Calculated properties

formula & space group & system & theory & result \\
\hline
Cs3Cu2HgF9 & P-3m1 & - & DFT (r2SCAN) & copper site moment 0.76 μB \\
MgNiSn2 & Cmcm & 119Sn Mössbauer spectrum & DFT (r2SCAN) & δ(Sn) relative to CaSnO₃ or SnO₂ 2.03 mm/s; quadrupolar splitting for Sn -0.83 mm/s; tin electric field gradient (Vzz) 10.0 ×10²¹ V/m²; EFG asymmetry parameter η at the Sn site 0.10 \\
Al₂Ga₃Y₃O₁₂ & Ia-3d & - & DFT (r2SCAN) & modulus of elasticity in shear 101 GPa; elastic modulus (E) 256 GPa; Poisson's ratio (μ) 0.26; calculated density 5.34 g/cm3; bulk modulus (K) 180 GPa; universal anisotropy index A^U 0.02 \\
PdRh₂Sr₆ & P-31m & - & DFT (r2SCAN) & interband part of Im ε(ω) at a photon energy of 3 eV 5.9; interband part of Im ε(ω) at a photon energy of 5 eV 1.9 \\